{"compound": "monoclinic Zr3PSe3", "space_group": "No. 11", "method": "r2SCAN meta-GGA", "worst-axis resistivity scaling figure of merit ρ_0 × λ [×10⁻¹⁶ Ω m²]": 149}
{"compound": "orthorhombic ordered ScZn0.25Cd0.75Sn", "space_group": "No. 44", "method": "rev-vdW-DF2", "remark": "doubtful: it includes the strain energy of another functional's geometry", "ΔH_f [eV atom⁻¹]": -0.37}
{"compound": "NiAl2GeO6", "space_group": "R3", "method": "r2SCAN+U", "theoretical E_g of the non-polar reference phase [eV]": 4.38}
{"compound": "anti-bixbyite Zn3N2", "method": "HSE06 hybrid DFT", "mean atomic volume [Å³ per atom]": 11.6}
{"compound": "cubic MgHfF6", "space_group": "No. 225", "system": "valence-band holes", "method": "r2SCAN + SOC", "thermoelectric power (TEP) at 900 K with doping of 1e+18 per cubic centimetre [uV/K]": 900, "thermoelectric power (TEP) at 900 K with doping of 1e+19 per cubic centimetre [uV/K]": 702, "thermoelectric power (TEP) at 900 K with doping of 1e+20 per cubic centimetre [uV/K]": 504, "thermoelectric power (TEP) at 900 K with doping of 1e+21 per cubic centimetre [uV/K]": 305}
{"compound": "V5Se4S4", "space_group": "C2/m", "method": "r2SCAN meta-GGA", "3d-projected electron count per V site in the occupied bands": 3.7, "occupied V 3d band center relative to the valence band maximum [eV]": -2.16, "4p-projected electron count per Se site in the occupied bands": 4.5, "occupied Se 4p band center relative to the valence band maximum [eV]": -3.13, "3p-projected electron count per S site in the occupied bands": 4.7, "occupied S 3p band center relative to the valence band maximum [eV]": -3.66}
{"compound": "hexagonal Mo2O3", "space_group": "No. 193", "method": "r2SCAN+U", "ΔH_f [eV atom⁻¹]": -1.62}
{"compound": "monoclinic SrTcO4I", "space_group": "No. 12", "method": "r2SCAN+rVV10", "electron effective mass along a direction 2° from the reciprocal axis c* [m_0]": 2.5, "electron effective mass m_e* along the b direction [m_0]": 4.2, "electron effective mass m_e* at 2° from a [m_0]": 9.5}
{"compound": "orthorhombic Sr2Si", "system": "point defect Y_Sr, 4c site at fractional coordinates (0.15, 0.25, 0.58), growth optimized for forming this defect", "method": "r2SCAN with HSE06 band edges", "remark": "further charges may be stable", "formation energy with the Fermi level at midgap [eV]": -0.12}
{"compound": "orthorhombic As2SO6", "space_group": "No. 18", "system": "point defect As_i", "method": "r2SCAN+rVV10 with HSE06 band edges", "remark": "further charges may be stable", "no. of unpaired electrons for defect charge +3": 0.00, "no. of unpaired electrons for defect charge +2": 1, "no. of unpaired electrons for defect charge +1": 0.00, "no. of unpaired electrons for defect charge 0": 1, "no. of unpaired electrons for defect charge -1": 0.00, "no. of unpaired electrons for defect charge -2": 1}
{"compound": "orthorhombic La3IrPd2", "space_group": "No. 65", "method": "r2SCAN meta-GGA", "unscreened free-carrier plasma energy ħω_p [eV]": 3.99, "minimum unscreened plasma energy over polarizations [eV]": 3.71, "lowest plasmon frequency [eV]": 10.99, "solar energy absorption of an opaque layer [%]": 45, "visible light transmittance of a 10 nm film [%]": 23, "hyperbolic bandwidth [eV]": 0.00}
{"compound": "hexagonal NbVP", "space_group": "No. 189", "method": "MACE-MPA-0 (machine-learned potential)", "remark": "without LO-TO splitting", "top zone-centre optical mode [cm-1]": 472}
{"compound": "Sr2YBiO6", "space_group": "P21/c", "system": "at 600 K", "method": "r2SCAN meta-GGA", "50% quantile of the κ_L-weighted phonon frequency distribution [cm-1]": 52, "90% quantile of the κ_L-weighted phonon frequency distribution [cm-1]": 143}
{"compound": "orthorhombic In2Ga3As3S3", "space_group": "No. 25", "method": "HSE06 hybrid DFT", "ΔH_f [eV atom⁻¹]": -0.54}
{"compound": "rhombohedral Cs4TlCe3Se8", "space_group": "No. 166", "method": "r2SCAN+rVV10", "spin polarization P of the electric current [%]": -38}
{"compound": "orthorhombic Sr3Pt2P3", "space_group": "No. 63", "method": "r2SCAN meta-GGA", "mean atomic volume [Å³ per atom]": 22.7}
{"compound": "Mg6AgZn2", "space_group": "P-3m1", "method": "r2SCAN meta-GGA", "principal component of the electric field gradient at the silver site [×10²¹ V/m²]": 1.17, "η_Q(Ag)": 0.00, "principal component of the electric field gradient at the zinc site [×10²¹ V/m²]": 0.10, "η_Q(Zn)": 0.00, "abs(C_Q) for Zn [MHz]": 0.298, "highest NQR transition frequency for Zn [MHz]": 0.090}
{"compound": "spinel Lu2CdSe4", "method": "r2SCAN+rVV10", "mean atomic volume [Å³ per atom]": 27.1}
{"compound": "orthorhombic CaAg2In5", "space_group": "No. 71", "method": "r2SCAN meta-GGA", "reflectance at a wavelength of 450 nm [%]": 72, "reflectance at a wavelength of 550 nm [%]": 75, "reflectance at a wavelength of 633 nm [%]": 77, "reflectance at a wavelength of 650 nm [%]": 77}
{"compound": "orthorhombic Ba2LaInS5", "space_group": "No. 36", "system": "calculated at 300 K", "method": "r2SCAN+rVV10", "third- to second-order force ratio F_3/F_2 in percent at classical thermal displacements": 21, "percentage share of four-phonon interactions in the scattering of heat-conducting phonons": 10, "percentage of lattice thermal conductivity from wave-like tunnelling": 12}
{"compound": "crystalline MoTa–Al2O3 interface, with 2 O/nm² at the interface", "method": "r2SCAN with HSE06 band edges", "remark": "a learned potential made the glass; doubtful", "hole Schottky barrier [eV]": 4.272}
{"compound": "rhombohedral BaPt6Al12", "space_group": "No. 166", "method": "r2SCAN meta-GGA", "plasma frequency [eV]": 1.93, "Fermi velocity v_F (rms) [×10⁵ m/s]": 3.82, "product of electrical resistivity ρ and carrier mean free path λ [×10⁻¹⁶ Ω m²]": 56.1, "smallest intraband plasma frequency [eV]": 1.57, "ω_p,max [eV]": 2.49, "product of bulk resistivity and mean free path (ρ_0λ) along the optimal axis [×10⁻¹⁶ Ω m²]": 35.3}
{"compound": "Pnma HfSi(110) on P213 FeSi(110)", "method": "r2SCAN+rVV10 with HSE06 band edges", "remark": "this method failed a lab check: a barrier's change between two metals on one substrate", "electron Schottky barrier [eV]": 0.78, "hole Schottky barrier [eV]": 0.67}
{"compound": "cubic La2Rh6B", "space_group": "No. 225", "method": "r2SCAN meta-GGA", "ΔH_f [eV atom⁻¹]": -0.62}
{"compound": "tetragonal CaAs4", "space_group": "No. 92", "method": "r2SCAN+rVV10", "bulk elastic modulus [GPa]": 43}
{"compound": "CaLaTiO4", "space_group": "Aem2", "method": "r2SCAN+U", "VB1–VB2 splitting in the spin channel of the VBM [eV]": 0.00}
{"compound": "antifluorite Mg2Sn", "space_group": "Fm-3m", "system": "electrons", "method": "r2SCAN + SOC", "remark": "The undoped crystal's own electrons and holes change the coefficient by 10 μV/K or more up to 10¹⁹ per cm³ at 300 K, up to 10²⁰ at 600 K and up to 10²⁰ at 900 K, and the second set's often at heavier doping and lower temperature too. Those values hang on the gap, and on giving electrons and holes the same relaxation time. r2SCAN usually makes a gap too narrow. HSE06 gives these bands a gap of 0.03 eV", "thermoelectric power (TEP) at 300 K with doping of 1e+18 per cubic centimetre [uV/K]": -70, "thermoelectric power (TEP) at 300 K with doping of 1e+19 per cubic centimetre [uV/K]": -174, "thermoelectric power (TEP) at 300 K with doping of 1e+20 per cubic centimetre [uV/K]": -100, "thermoelectric power (TEP) at 300 K with doping of 1e+21 per cubic centimetre [uV/K]": -43}
{"compound": "tetragonal ordered In0.5Ga0.25Al0.25As", "space_group": "No. 115", "method": "PET-OMAD-S (machine-learned potential)", "remark": "without LO-TO splitting", "top zone-centre optical mode [cm-1]": 348}
{"compound": "tetragonal La3In2", "space_group": "No. 139", "method": "r2SCAN+SOC", "ΔH_f [eV atom⁻¹]": -0.48}
{"compound": "triclinic Zn2(AsO4)(OH)", "space_group": "No. 2", "method": "r2SCAN + SOC", "energy separation of the spin-split valence bands [meV]": 0.00, "spin-splitting coefficient α_VB [eV Å]": 0.00, "conduction-band spin splitting [meV]": 0.00, "conduction-band spin-splitting coefficient α [eV Å]": 0.00}
{"compound": "monoclinic Fe6Si5", "space_group": "No. 12", "method": "r2SCAN meta-GGA", "theoretical VBM–CBM gap [eV]": 0.00}
{"compound": "Cs2PbCd2S4", "space_group": "C2/m", "method": "r2SCAN+rVV10", "hole mass along the b-axis [m_0]": 0.91, "m*_h,∥c [m_0]": 1.6, "m_h* normal to the bc plane [m_0]": 3.5}